Simulation summary

β-gallium(III) selenide was studied in GLLB-SC, where its computed E$_g$,dir − E$_g$ (GLLB-SC) equals 0.00 eV.